Calculated properties

| compound | symmetry | functional | remark | formation energy [eV/atom] | experiment |
|---|---|---|---|---|---|
| BaSc₂Bi₂ | I4/mmm | r²SCAN+rVV10 | - | -0.86 | - |
| Mg5Pd2Zn | Pbam | r2SCAN | - | -0.39 | - |
| Rb₂Ba₅F₁₂ | R3̄m | r²SCAN+rVV10 | - | -3.91 | - |
| Zr₆ScGa₂P₃ | C2/m | HSE06 | - | -0.85 | - |
| Ti₃N₂O₃ | Cmcm | PBEsol | - | -2.45 | - |
| Ca₂Rh₅ZnP₂ | P4/mbm | r2SCAN | - | -0.82 | - |
| BaNiIrGe₂ | I4̄m2 | r2SCAN | - | -0.57 | - |
| skutterudite CeOs₄P₁₂ | - | r²SCAN+rVV10 | - | -0.72 | - |
| Sc₅In₄Al | P4/mmm | r2SCAN | - | -0.54 | - |
| HfCu₂ | P6/mmm | r2SCAN | - | -0.14 | - |
| Fe₂TeSeS₂ | Pm | AM05 | doubtful: it includes the strain energy of another functional's geometry | -0.35 | - |
| LaSe₅ | Cmcm | rev-vdW-DF2 | - | -0.69 | - |
| B₅P₂AsSb₂ | Imm2 | PET-OMAD-S (machine-learned potential) | - | 0.06 | - |
| Rb₁₀MnGa₃Al₆O₂₀(OH)₄ | P1 | r²SCAN+rVV10 | - | -2.26 | - |
| Ti₄AuSnN₂ | P6̄m2 | r2SCAN | - | -1.19 | - |
| PbF₂ | Fm3̄m | HSE06 | - | -2.40 | formation enthalpy = -676.13 kJ/mol, or -2.3359 eV/atom (beta) |